First-principles data

RhPbS in P21/c
functional: LDA
cell volume V: 227.7 Å³
number of formula units Z: 4

BiSb3Te6 in C2/c
functional: MACE-MPA-0 (machine-learned potential)
cell volume V: 1318 Å³
number of atoms in the cell: 40